First-principles data

| formula | symmetry | functional | result |
|---|---|---|---|
| MoPdPt | Pmmn | r2SCAN | resistivity times mean free path along worst axis 17.2 ×10⁻¹⁶ Ω m² |
| BaCu₂P₄ | Fddd | HSE06 with spin–orbit coupling | undoped conductivity over relaxation time (a, 300 K) 11 ×10¹⁸ per Ω m s; undoped conductivity over relaxation time (a, 600 K) 14 ×10¹⁸ per Ω m s; undoped conductivity over relaxation time (a, 900 K) 17 ×10¹⁸ per Ω m s; undoped conductivity over relaxation time (b, 300 K) 15 ×10¹⁸ per Ω m s; undoped conductivity over relaxation time (b, 600 K) 17 ×10¹⁸ per Ω m s; undoped conductivity over relaxation time (b, 900 K) 20 ×10¹⁸ per Ω m s |
| anticotunnite Mg₂Si | - | r2SCAN | rise of the highest Raman-active line for 1% of linear compression 15.9 cm⁻¹ |
| CeCuSeTe | R-3m | PBEsol | volume 24.8 Å³/atom |
| La₂MnPt₆B | R-3m | r2SCAN | mean Bader charge (La) 1.69 e; mean Bader charge (Mn) 0.82 e; mean Bader charge (Pt) -0.75 e; mean Bader charge (B) 0.33 e |
| CrRuPt₂ | P4/mmm | r2SCAN | states at the Fermi level per eV per atom of its element (Cr 3d) 0.98; states at the Fermi level per eV per atom of its element (Ru 4d) 1.54; states at the Fermi level per eV per atom of its element (Pt 5d) 0.66 |
| ZrNbBi | I4/mmm | r2SCAN | electrons per atom (filled shells, Bi 6p) 3.6; band centre from the Fermi level (filled shells, Bi 6p) -3.79 eV |
| C₁₁H₈AuCl₂N | Cc | r2SCAN with spin–orbit coupling | r2SCAN gap with the coupling 2.70 eV |